{"compound": "Cu1 O1 Sc3", "space_group": "Pm-3m", "method": "GGA-PBEsol", "formation energy [eV/atom]": -1.33}
{"compound": "Ag1 O6 Ta2", "space_group": "Pbcn", "method": "r²SCAN", "shear modulus [GPa]": 58, "Young's modulus [GPa]": 151}